Calculated properties

## monoclinic Ga1 Np1 O5 Pb1 (space group C2/c)
r²SCAN shifted to the HSE06 gap results
direct absorption edge (α = 1 μm⁻¹): 3.12 eV
computed energy difference ΔE (absorption onset minus band gap): 0.22 eV
direct absorption edge (α = 10 μm⁻¹): 5.28 eV
direct contribution to the absorption coefficient at 589 nm: 0.00 per μm
ideal PCE at 0.5 μm absorber thickness (direct transitions only): 3.3 %

## tetragonal Hf3 Te2 (space group I4/mmm)
r2SCAN results
hyperbolic bandwidth: 0.00 eV
C*: 3
lightness L*: 68
a* (CIE 1976 L*a*b*): -1
color coordinate b*: -3
lowest of the three principal plasma energies: 1.40 eV

## zinc-blende aluminium nitride, strained +1.2% in shear between [001] and [110]
LDA results
lowest Γ-point phonon frequency excluding acoustic modes (imaginary reported as negative): 660.5 cm^-1

## tetragonal Hg1 Pd1 Zr4 (space group P4/mmm)
HSE06 results
lowest Γ-point phonon frequency excluding acoustic modes (imaginary reported as negative): 71.06 cm^-1